First-principles data

Q: What does DFT-r2SCAN give for the Zr5BN4 (001) surface (space group I4/m, no. 87) (remark: on (001), with the saddle 0.07 eV below the gas)?
A: The E_a(NH3(g) dissociative adsorption, r2SCAN) is 0.00 eV.

Task: estimate the DFT-r2SCAN result for the cubic SrVO3 (100) surface (remark: on the VO2 side of (100), with the saddle 0.34 eV below the gas).
Answer: E_a(NH3(g) dissociative adsorption, r2SCAN) 0.00 eV